Computed values

formula & symmetry & system & method & remark & result & expt. \\
\hline
Bi3IrO7 & Cmcm & - & r2SCAN & - & Fermi-level DOS including spin-orbit effects 0.30 per eV per atom & - \\
KLiBaF$_4$ & Cmcm, orthorhombic & - & HSE06 & - & computed bandgap energy 8.87 eV & - \\
MoN(10$\bar{1}$0)/fcc Co(100) & - & - & r2SCAN+rVV10 & - & separation work 3.79 J/m^2; minimum interfacial distance 1.82 Å & - \\
SrCoSb2S5 & I4/mcm & - & r2SCAN & - & formation energy from the elements -0.68 eV/atom & - \\
BaLaCu$_2$As$_2$ & P$\bar{3}$m1, trigonal & - & r2SCAN & - & Ba 5p orbital occupancy per atom 6.0; occupied Ba 5p band center relative to the Fermi level -14.22 eV; La 5d orbital occupancy per atom 2.3; occupied La 5d band center relative to the Fermi level -2.64 eV; La 4f orbital occupancy per atom 0.2; occupied La 4f band center relative to the Fermi level -2.36 eV & - \\
MnAl$_2$H$_5$ & I4mm, tetragonal & - & r2SCAN shifted to the HSE06 gap & - & real part of the refractive index at 589 nm with the electric field perpendicular to c 3.32; RI at 589 nm (along c) 3.48 & - \\
spinel MgTi$_2$S$_4$ & - & - & r2SCAN & the magnetic order is undecided & largest atomic magnetic moment 0.80 μB; magnetization 0.17 T; absolute value of the spin polarization at E$_F$ 100 %; energetic preference for ferromagnetism over the lowest-lying alternative ordering 2 meV per magnetic atom & - \\
Cs$_3$Cu$_2$NpCl$_9$ & C2/m, monoclinic & - & r2SCAN+rVV10 & - & net spin moment 0.00 Bohr magnetons per atom & - \\
LiTi$_5$Sb$_3$ & P6$_3$/mcm, hexagonal & - & r2SCAN+rVV10 & - & modulus of rigidity (G) 60 GPa; tensile modulus 151 GPa & - \\
PdCr$_2$O$_6$ & P4$_2$/mnm, tetragonal & (1 0 1) face & r2SCAN & - & workfunction 6.83 eV & - \\
Li2Co(PO4)F & Pnma & - & r2SCAN+U & - & mean Li Bader volume 3.2 Å^3; mean Co Bader volume 9.2 Å^3; mean P Bader volume 2.7 Å^3; mean O Bader volume 14.6 Å^3; mean F Bader volume 13.3 Å^3 & - \\
Na$_2$AuSb$_2$ & C2/m, monoclinic & - & r2SCAN+rVV10 & - & Fermi-level DOS including spin-orbit effects 0.30 per eV per atom & - \\
Li$_3$Cu$_3$Ni$_2$O$_8$ & R$\bar{3}$m, rhombohedral & start: HSE06 & G0W0@HSE06 & - & G₀W₀(HSE06) fundamental gap 2.21 eV; spin-conserving E$_g$^dir (G0W0/HSE06) 2.22 eV; splitting between majority- and minority-spin valence band edges in HSE06-based G0W0 0.00 eV & - \\
ZnGaAlO$_4$ & Imma, orthorhombic & - & r2SCAN & - & volume 9.9 A^3/atom & - \\
rhombohedral BiFeO$_3$ & R3c, rhombohedral & Ni incorporated on the Fe sublattice, 1 in 6 & B3LYP & - & computed widest gap in the density of states around E$_F$ 2.112 eV; computed energy separation between the highest filled and lowest empty states 0.000 eV; M$_{tot}$ per cell 2 μB; maximum site-projected spin moment 4.032 μB & - \\
Sr$_3$Au$_2$Sn$_3$Pb & P1, triclinic & Cm order with 67% unlike pairs & optB88-vdW & doubtful: it includes the strain energy of another functional's geometry & E − E(Cm order, 33% unlike pairs) -6.694 meV/atom & - \\
Co$_3$Ni$_4$Ir$_2$ & C2/m, monoclinic & - & r2SCAN & - & Fermi-level DOS including spin-orbit effects 0.77 per eV per atom; cohesive energy including spin-orbit coupling 4.99 eV/atom & - \\
Ca$_5$Al$_4$ & C2/m, monoclinic & neutral vacancy on the Ca sublattice (7-fold site), 36-atom cell, Al-rich & LDA & doubtful: it includes the strain energy of another functional's geometry & ΔE$_f$ 2.17 eV & - \\
Mo$_2$S$_3$ & P2$_1$/m, monoclinic & - & r2SCAN & - & bulk modulus 105 GPa & - \\
Ca3AsBr3 & Pm-3m & valence-band holes & r2SCAN+SOC & - & Seebeck coefficient α for a doping density of 1e+18/cm³ at 900 K 629 uV/K; Seebeck coefficient α for a doping density of 1e+19/cm³ at 900 K 432 uV/K; Seebeck coefficient α for a doping density of 1e+20/cm³ at 900 K 245 uV/K; Seebeck coefficient α for a doping density of 1e+21/cm³ at 900 K 111 uV/K & - \\
NiNb$_2$O$_6$ & P4$_2$/mnm, tetragonal & - & r2SCAN+U & - & computed smallest direct band-gap energy E$_g$,dir 2.69 eV & NiNb2O6 (columbite-type orthorhombic, Pbcn): band gap = 2.2 eV \\
Tb$_2$Cu(SO$_4$)$_2$(OH)$_4$ & P2$_1$/c, monoclinic & - & HSE06 & 4f levels left out & computed smallest direct band-gap energy E$_g$,dir 4.54 eV & - \\
AgCu$_2$PS$_4$ & Pmn2$_1$, orthorhombic & F incorporated on the S sublattice, site 4b at 0.22 0.66 0.63 & r2SCAN with HSE06 band edges & - & (+1/−1) transition level above the valence band 1.25 eV; (+1/−1) transition level below the conduction band 1.17 eV & - \\
GaS & R-3m & - & r2SCAN+rVV10 & - & Ga root mean square displacement (1D RMSD) at 298 K 0.100 Å; S root mean square displacement (1D RMSD) at 298 K 0.099 Å & - \\